Zr31InGa16 (space group Fmm2); r2SCAN meta-GGA; conventional cell volume (192 atoms) 3911 Å³